First-principles data

r²SCAN run on hexagonal Tc2RuC (P6_3/mmc) finished: unit cell volume = 95.36 Å³, number of formula units Z = 2
PBEsol run on TaHfMo2P4 (Pmm2) finished: unit cell volume (8 atoms) = 121.8 Å³, volume per atom = 15.22 Å³